Within GGA-PBE, C1 N5 Ti6 (No. 12) is found to have a unit cell volume of 232.4 Å³, a number of atoms in the cell of 24 and a volume per atom of 9.685 Å³.
Within PET-OMat-S (machine-learned potential), C2 N1 Nb1 Ti2 (No. 107) is found to have a unit cell volume (Z = 2) of 125.9 Å³ and a volume per atom of 10.49 Å³.
Cu1 Rb1 Se3 Zr1 (No. 63) was studied in GGA-PBE, where its unit cell volume equals 628.6 Å³ and its number of formula units Z equals 4.
Mg1 O6 Ti2 Zn1 (No. 8) was studied in GGA-PBEsol, where its unit cell volume (20 atoms) equals 230.0 Å³.
CaGa3Al4 (P4/mmm) was studied in N12, where its volume of the unit cell equals 150.8 Å³ and its number of atoms in the cell equals 8.
P1 W1 (No. 187) was studied in GGA-PBE, where its unit cell volume equals 29.18 Å³, its number of formula units Z equals 1 and its volume per atom equals 14.59 Å³.
Within r²SCAN, Ag1 Zn5 (No. 65) is found to have a volume of the unit cell of 175.4 Å³ and a number of formula units Z of 2.
Ca1 Cd4 Sb4 Ti1 (No. 10) was studied in GGA-PBEsol, where its unit cell volume (10 atoms) equals 259.1 Å³.
Within r²SCAN+D4, Zn5S3Se2 (C2) is found to have a volume of the conventional unit cell of 410.8 Å³ and a number of formula units Z of 2.
Au1 Mg4 Sn1 (No. 166) was studied in r²SCAN, where its cell volume V (hexagonal axes, 18 atoms) equals 427.9 Å³.
Within MACE-MPA-0 (machine-learned potential), C6 Hf1 Si3 Zr2 (No. 157) is found to have a cell volume of 159.8 Å³ and a number of formula units Z of 1.
Li2 O1 (No. 225) was studied in GGA-PBEsol, where its volume of the unit cell (12 atoms) equals 96.05 Å³.
Within r²SCAN, Bi1 In2 Ni1 Pd1 (No. 156) is found to have a cell volume V (Z = 1) of 103.0 Å³.
Mo2 Si4 Ta1 Ti1 (No. 25) was studied in GGA-PBEsol, where its unit cell volume (Z = 1) equals 118.3 Å³ and its volume per atom equals 14.79 Å³.
Within r²SCAN+rVV10, Ba2HFBr2 (P-4m2) is found to have a conventional cell volume (Z = 1) of 149.1 Å³.
Ga1 In1 N2 (No. 156) was studied in PET-OMAD-S (machine-learned potential), where its unit-cell volume equals 107.5 Å³ and its number of formula units Z equals 2.